GGA-PBEsol predicts that BaTeCl6 (C2) has a lowest zone-center optical phonon frequency (negative if imaginary) of 23.24 cm⁻¹.